LiSbS2 in Fdd2, No. 43 by r2SCAN → smallest principal value of the conduction-band effective mass tensor 0.21 m_0, heaviest principal electron mass 1.36 m_0, conduction-band density of states effective mass 1.01 m_0, energy of the next band above the CBM at the same k-point, relative to the CBM 0.00 eV, minimum interband spacing to the next-higher band over near-edge electron states 0.00 eV, effective hole mass mh* along the direction of smallest mass 0.14 m_0
In6Te5Se4 in P31m, No. 157 by PBE → smallest principal value of the conduction-band effective mass tensor 0.11 m_0, heaviest principal electron mass 0.16 m_0, conduction-band density of states effective mass 0.12 m_0, energy of the next band above the CBM at the same k-point, relative to the CBM 1.20 eV, minimum interband spacing to the next-higher band over near-edge electron states 1.07 eV, effective hole mass mh* along the direction of smallest mass 1.00 m_0
AgNbO3 in R-3 by a calculation of effective masses (r2SCAN on PBE0's structure, without spin-orbit coupling) → smallest principal value of the conduction-band effective mass tensor 0.69 m_0, heaviest principal electron mass 5.39 m_0, conduction-band density of states effective mass 3.63 m_0, energy of the next band above the CBM at the same k-point, relative to the CBM 0.99 eV, minimum interband spacing to the next-higher band over near-edge electron states 0.81 eV, ⟨mh*⟩ 2.96 m_0
BiSbSe2Br2 in P3m1, No. 156 by r2SCAN+rVV10 → smallest principal value of the conduction-band effective mass tensor 0.29 m_0, heaviest principal electron mass 1.78 m_0, conduction-band density of states effective mass 0.48 m_0, energy of the next band above the CBM at the same k-point, relative to the CBM 0.44 eV, minimum interband spacing to the next-higher band over near-edge electron states 0.29 eV, effective hole mass mh* along the direction of smallest mass 1.19 m_0
GeSi in P6_3mc, No. 186 by r2SCAN → smallest principal value of the conduction-band effective mass tensor 0.24 m_0, heaviest principal electron mass 0.67 m_0, conduction-band density of states effective mass 1.74 m_0, energy of the next band above the CBM at the same k-point, relative to the CBM 0.35 eV, minimum interband spacing to the next-higher band over near-edge electron states 0.00 eV, effective hole mass mh* along the direction of smallest mass 0.37 m_0
CsYZnTe3 in Cmcm by a calculation of effective masses (r2SCAN on HSE06's structure, without spin-orbit coupling) → smallest principal value of the conduction-band effective mass tensor 0.24 m_0, heaviest principal electron mass 3.43 m_0, conduction-band density of states effective mass 0.79 m_0, energy of the next band above the CBM at the same k-point, relative to the CBM 0.45 eV, minimum interband spacing to the next-higher band over near-edge electron states 0.28 eV, ⟨mh*⟩ 0.51 m_0
ThZrSe6 in Pm, No. 6 by a calculation of effective masses (r2SCAN on HSE06+D3's structure, without spin-orbit coupling) → smallest principal value of the conduction-band effective mass tensor 0.13 m_0, heaviest principal electron mass 3.52 m_0, conduction-band density of states effective mass 0.79 m_0, energy of the next band above the CBM at the same k-point, relative to the CBM 0.51 eV, minimum interband spacing to the next-higher band over near-edge electron states 0.36 eV, magnitude of the exchange splitting of the conduction band edge 0.00 eV
indium(I) iodide (InI) in Cmcm, No. 63 by r2SCAN → smallest principal value of the conduction-band effective mass tensor 0.18 m_0, heaviest principal electron mass 0.53 m_0, conduction-band density of states effective mass 0.44 m_0, energy of the next band above the CBM at the same k-point, relative to the CBM 0.94 eV, minimum interband spacing to the next-higher band over near-edge electron states 0.77 eV, magnitude of the exchange splitting of the conduction band edge 0.00 eV
manganese(II) oxide (MnO) in P6_3/mmc, No. 194 by r2SCAN+U → smallest principal value of the conduction-band effective mass tensor 0.33 m_0, heaviest principal electron mass 0.36 m_0, conduction-band density of states effective mass 0.35 m_0, energy of the next band above the CBM at the same k-point, relative to the CBM 3.09 eV, minimum interband spacing to the next-higher band over near-edge electron states 2.97 eV, effective hole mass mh* along the direction of smallest mass 0.70 m_0
Mn3Ge2Te5 in P-3m1, No. 164 by r2SCAN+rVV10 → smallest principal value of the conduction-band effective mass tensor 0.53 m_0, heaviest principal electron mass 0.60 m_0, conduction-band density of states effective mass 0.81 m_0, energy of the next band above the CBM at the same k-point, relative to the CBM 0.47 eV, minimum interband spacing to the next-higher band over near-edge electron states 0.00 eV, effective hole mass mh* along the direction of smallest mass 0.37 m_0
Tl2ScInCl6 in Fm-3m, No. 225 by r2SCAN → smallest principal value of the conduction-band effective mass tensor 1.173 m_0, heaviest principal electron mass 1.173 m_0, conduction-band density of states effective mass 3.459 m_0, energy of the next band above the CBM at the same k-point, relative to the CBM 0.31 eV, effective hole mass mh* along the direction of smallest mass 0.686 m_0, hole effective mass in the heaviest direction 0.686 m_0